Computed values

DFT (LDA) run on Na₃LiCl₂I₂ (C2) (remark: doubtful: it includes the strain energy of another functional's geometry) finished: energy of mixing from Li2ClI and Na2ClI in the I-42d structure = -1.345 meV/atom